Computed values

With r2SCAN+rVV10 with HSE06 band edges, we obtain for a TaRu(110) [P4/mmm] contact to BN(0001) [P6_3/mmc] (remark: this method failed a lab check: a barrier's change between two metals on one substrate) an n-type barrier height of 2.10 eV and a p-type barrier height of 3.42 eV. With r2SCAN+rVV10 with HSE06 band edges, we obtain for RuAl(110) on MgO(001) (rock salt structure) an n-type barrier height of 3.31 eV. Calculations on an IrO2(101) [P4_2/mnm] contact to CuI(110) [F-43m] with r2SCAN+rVV10 with HSE06 band edges (remark: this method failed a lab check: a barrier's change between two metals on one substrate) yield an n-type barrier height of 1.72 eV and a p-type barrier height of 0.838 eV. With r2SCAN with HSE06 band edges, we obtain for Ta3Sn deposited on 6H-SiC(000-1) (remark: this method failed its lab check) an n-type barrier height of 1.44 eV and a p-type barrier height of 1.47 eV. With r2SCAN+rVV10 with HSE06 band edges, we obtain for a NdCd(100) [Pm-3m] contact to Cs2S(100) [Pnma] (remark: this method failed a lab check: a barrier's change between two metals on one substrate; 4f levels left out) an n-type barrier height of 0.40 eV and a p-type barrier height of 2.81 eV. With r2SCAN+rVV10 with HSE06 band edges, we obtain for a NbN(100) [Fm-3m] contact to SrGeO3(10-1) [C2/c] (remark: this method failed a lab check: a barrier's change between two metals on one substrate) an n-type barrier height of 0.496 eV and a p-type barrier height of 4.77 eV. With r2SCAN+rVV10 with HSE06 band edges, we obtain for a TiSi(001) [Pnma] contact to LaTaO4(011) [P2_1/c] (remark: this method failed a lab check: a barrier's change between two metals on one substrate) an n-type barrier height of 0.95 eV and a p-type barrier height of 4.05 eV. Calculations on V3Ge deposited on CdS(0001) with r2SCAN with HSE06 band edges (remark: this method failed its lab check) yield an n-type barrier height of -0.22 eV and a p-type barrier height of 2.38 eV.